First-principles data

Calculations on conduction electrons in trigonal SnP3O9 (space group P312, #149) with r2SCAN+SOC yield a thermopower at 300 K for a doping level of 1e+18 cm⁻³ of -525 μV/K, a thermopower at 300 K for a doping level of 1e+19 cm⁻³ of -329 μV/K, a thermopower at 300 K for a doping level of 1e+20 cm⁻³ of -150 μV/K and a thermopower at 300 K for a doping level of 1e+21 cm⁻³ of -24 μV/K.